DFT results

With DFT (r2SCAN), we obtain for Ag2Nb3(110) [I4/mmm] (film thickness 9.5 Å) an average DOS within approximately ±0.2 eV of the Fermi level of 0.653 states/eV per atom.
Calculations on Ga3AlIn2As6 [P1] (using the In2AlGa3P6 cell parameters) with DFT (PBEsol) (remark: doubtful) yield a static relative permittivity of 13.5.
Calculations on Ta2SnTe4 [P21/c] with r2SCAN+rVV10 yield a DOS(EF) (with SOC) of 0.04 per eV per atom.
With r2SCAN with HSE06 band edges, we obtain for Mo_{V} in SrVO5SeF [Pbca] a number of unpaired electrons (q = +1) of 0.00 and a number of unpaired electrons (q = 0) of 1.